Calculations on a N-on-O substitution (N_O) in Br2 Co1 O2 Sr2 (No. 139) (1 in every 10 substituted) with r2SCAN (remark: doubtful: it includes the strain energy of another functional's geometry) yield a substitution energy of 3.49 eV.